At the GGA-PBEsol level, tetragonal Cl6Rb2ScTl (#123) shows a unit cell volume of 321.2 Å³ and a number of atoms in the cell of 10.
According to optB88-vdW, orthorhombic Al4BaGe4Sr (#65) (remark: doubtful: it relaxed to a cell whose proportions differ from the given one's by over 8%) has a unit cell volume (20 atoms) of 467.0 Å³ and a volume per atom of 23.35 Å³.
At the HSEsol level, K2Cd2InP3 (Amm2) shows a unit cell volume (16 atoms) of 495.7 Å³.
At the r²SCAN+rVV10 level, tetragonal Br4Cs2LiNa (#123) shows a unit cell volume (8 atoms) of 291.0 Å³.